Within r2SCAN meta-GGA, tetragonal Sr2PdCuN [P4/mmm] is found to have a 4d-projected local density of states at the Fermi level per eV per strontium atom of 0.13, a 4d-projected local density of states at the Fermi level per eV per palladium atom of 0.009, a 3d-projected local density of states at the Fermi level per eV per copper atom of 0.17 and a 2p-projected local density of states at the Fermi level per eV per nitrogen atom of 0.31.